formula & space group & theory & result \\
\hline
Dy3CdO2(BH4)2Br4F & P3 & r²SCAN+rVV10 & volume of the unit cell (21 atoms) 304.9 Å³; volume per atom 14.52 Å³ \\
Ni4Pt2Mn & C2/m & PET-OMat-S (machine-learned potential) & volume of the unit cell (Z = 2) 171.9 Å³ \\
ScBi2Tl3Se6 & C2/m & r²SCAN+rVV10 & volume of the unit cell (Z = 2) 678.5 Å³ \\
NbTe4 & P4/mcc & GGA-PBE & volume of the unit cell (10 atoms) 303.4 Å³; volume per atom 30.34 Å³ \\